With r²SCAN, we obtain for the (201̄) BiAuO₂ surface [C2/m] a surface ionization energy of 3.83 eV.
With r2SCAN+rVV10, we obtain for amorphous Zr52Ba33Hf15 oxide (remark: a learned potential made the glass) an electronic dielectric constant of 3.97 and a static dielectric constant of 17.9.
With HSE, we obtain for Lu_Hf–Mg_Hf in baddeleyite-type HfO₂ a binding energy (positive if they attract) (Lu_Hf(-1) + Mg_Hf(-2) → Lu_Hf–Mg_Hf(-3)) of -0.32 eV.
With r2SCAN+rVV10, we obtain for Rb₂Tl₂Te₂Se [C2/m] a colour CIELAB (L*) of 66, a colour CIELAB (a*) of 11, a colour CIELAB (b*) of 20 and a colour CIELAB (C*) of 23.
Calculations on CuNiSe3 [C2/m] with r²SCAN yield a quadrupole coupling size (Ni) of 5.79 MHz and a highest NQR line (Ni) of 3.04 MHz.
Calculations on Ge vacancy in Zn2GeSiN4 [I-4] with r2SCAN with HSE06 band edges (remark: further charges may be stable) yield a zero phonon line (electron capture at charge 0) of 2.11 eV, a relaxation energy (electron capture at charge 0) of 0.32 eV, a mean phonon energy (electron capture at charge 0) of 66 meV, a lower bound on the Huang Rhys factor (electron capture at charge 0) of 4.9 and an emission peak if radiative (electron capture at charge 0) of 1.79 eV.
With TM, we obtain for RuPt3Al4 [P4/mmm] a density of states within about 0.2 eV of the Fermi level of 0.267 states/eV per atom.
With r2SCAN+rVV10, we obtain for MgHg₂Te₃ [Cc] a density of 6.53 g/cm³, an energy above competing phases of 13 meV/atom and a cohesive energy of 2.24 eV/atom.
With r2SCAN with HSE06 band edges, we obtain for a K_Ba center in BaSb₂B₂O₇ [R32] (remark: further charges may be stable) a zero phonon line (electron capture at charge 0) of 3.07 eV, a relaxation energy (electron capture at charge 0) of 1.16 eV, a mean phonon energy (electron capture at charge 0) of 86 meV, a classical barrier to nonradiative capture (electron capture at charge 0) of 0.78 eV, an emission peak if radiative (electron capture at charge 0) of 1.91 eV and an emission width at 300 K (electron capture at charge 0) of 0.77 eV.
With r²SCAN, we obtain for Ca₂Pt₃AuZn₄ [P4̄m2] a unscreened plasma energy of free electrons of 4.72 eV, a lowest plasmon of 10.40 eV, a plasmonic quality −ε1/ε2 at 633 nm of 0.45, a sunlight absorbed by an opaque piece of 33 %, a daylight through a 10 nm film of 26 % and a width of hyperbolic range of 0.00 eV.
Calculations on Zn on V's site in brannerite-type ZnV2O6 [C2/m] with r2SCAN with HSE06 band edges (remark: further charges may be stable) yield a transition level above valence band (0/-3) of 2.09 eV and a transition level below conduction band (0/-3) of 1.73 eV.
With r²SCAN, we obtain for CsAs₃O₈ [C2/c] a highest polar longitudinal frequency of 895 cm-1.
Calculations on Mg₈Zn [I4/mmm] with r²SCAN yield a shear modulus of 14.3 GPa, a Young's modulus of 38.5 GPa, a Poisson ratio of 0.35, a density of 2.24 g/cm³, a hydrostatic bulk modulus of 41.9 GPa and a universal anisotropy index of 5.2.
Calculations on Zr₅Ge₃ [P6₃/mcm] with r²SCAN yield a mean energy of a set of vacancies of 2.27 eV.
Calculations on Pd(111) on top of rock salt-type SrO(001) with r2SCAN+rVV10 (remark: this method failed a lab check: a work of adhesion's change between two substrates) yield a work of separation of 1.13 J/m², a work of adhesion (at most twice the metal's surface energy) of 1.13 J/m² and a contact angle of 114 degrees.
With r2SCAN+U shifted to the HSE06 gap, we obtain for Na₂Fe(HPO₃)₂ [Pnma] a refractive index at 589 nm (along a) of 1.63, a refractive index at 589 nm (along b) of 1.64 and a refractive index at 589 nm (along c) of 1.63.
Calculations on montroydite (HgO) [Pnma] (-1.5% uniaxial strain along [100]) with rev-vdW-DF2 yield a lowest optical phonon at the zone centre (negative if imaginary) of 34.44 cm⁻¹.
With r²SCAN, we obtain for BaPdPO₆ [P312] a volume of 13.5 Å³/atom.
With r2SCAN with HSE06 band edges, we obtain for an Oᵢ center in ThOSe [P4/nmm] (in the growth limit that most favours this defect) (remark: further charges may be stable) a formation energy with Fermi level in mid gap of 2.24 eV.
Calculations on glassy Hf₀.₈₁Zr₀.₁₉O₂ with r2SCAN+rVV10 (remark: a learned potential made the glass) yield a density of 8.666 g/cm³, a Young's modulus of 148.603 GPa, a mean coordination of the cations of 6.495, a mean bond length of 2.113 Å and a formation energy of -3.705 eV/atom.
Calculations on Sc₅Cu [C2/m] with r²SCAN yield a bulk modulus of 61 GPa.
With r²SCAN, we obtain for the interface between V₂B₃ and AlSb(110) an interface energy of 1.43 J/m².
Calculations on YPtGa5 [P4/mmm] with r²SCAN (remark: metallic, and in good metals electrons carry most of the heat) yield a bulk over shear modulus of 2.17, a longitudinal sound speed of 4.29 km/s, a transverse sound speed of 2.29 km/s, a mean sound speed of 2.56 km/s, a Debye temperature of 289 K and a minimum lattice thermal conductivity of 0.71 W/(m K).
With r²SCAN, we obtain for NbPt₆Sn [P4/mmm] a states at the Fermi level per eV per atom of its element (Nb 4d) of 1.65, a states at the Fermi level per eV per atom of its element (Pt 5d) of 0.38, a states at the Fermi level per eV per atom of its element (Sn 5s) of 0.032 and a states at the Fermi level per eV per atom of its element (Sn 5p) of 0.63.